Within DFT-PBEsol, a two-dimensional (2D) nanosheet of chromium tribromide is found to have a largest single-site spin moment (m_max) of 2.767 μB.

Li2MnV3O8 (space group R3m) (at the lattice parameters of Li2MnNb3O8) was studied in DFT-PBE, where its largest single-site spin moment (m_max) equals 4.603 μB.